Compound; Space group; Method; Theoretical least direct gap [eV]
AuF3; P2_12_12_1; r2SCAN+rVV10; 2.14
As2CaLi4; P6_3/mmc; HSE06; 2.22
KCa2Cd2P3; R-3m; HSE06; 1.28
BiBr3Rb4; I4_1/acd; HSE06; 1.26